Calculated properties

crystal, symmetry, method, remark, result
Al₂O₅Sn, "Pnnm, orthorhombic", r²SCAN, -, net moment per formula unit 0.00 μB
Bi₂LaO₆Ru, "R3, rhombohedral", SCAN, another spin order may be lower, magnetic moment 1.0 μB/formula unit
Au₂HfMgS₄, "C2/c, monoclinic", HSEsol, -, net moment per formula unit 0.00 μB
CeF₆LiRb₂, "Fm-3m, cubic", r²SCAN+U, the magnetic order is undecided, total magnetic moment 1.0 μB/formula unit
BaCuNpSe₄, "P2₁/m, monoclinic", r²SCAN+rVV10, -, net magnetic moment 0.00 μB per formula unit
O₅Pr₂Ru, "P4/n, tetragonal", r²SCAN, 4f moments left out, net moment 0.00 μB/formula unit
CsFNiO₂, "Cmcm, orthorhombic", r²SCAN+U, the magnetic order is undecided, total spin moment 2.0 μB per formula unit
BaUTe6, P21/c, r²SCAN+rVV10, -, total spin moment per formula unit 0.00 μB
In₂Mg₆Tl, "P-62m, hexagonal", r²SCAN, -, magnetic moment per formula unit 0.00 μB
Ca₃O₇Zr₂, "I4/mmm, tetragonal", r²SCAN, -, total magnetic moment per formula unit 0.00 μB
Al₁₅O₃₂Sn₈W, "P1, triclinic", r²SCAN, -, M_tot 3.00 μB per formula unit
Mn₃O₈Pb₂, "R-3m, rhombohedral", r²SCAN+U+rVV10, -, total magnetic moment 9.00 μB per formula unit